compound & symmetry & functional & average QTAIM charge of Ba [e] & average QTAIM charge of Cd [e] & average QTAIM charge of As [e] \\
\hline
CaAl2Si2-type BaCd2As2 & P-3m1 & r2SCAN+rVV10 & 1.33 & 0.49 & -1.15 \\